First-principles data

Formula; Space group; System; Theory; Remark; Lowest zone-center optical phonon frequency (negative if imaginary) [1/cm]
Br2ICl; C2/m; +3% biaxial strain in the (001) plane; HSE06+D3; doubtful: two programs disagree under rVV10; -87.00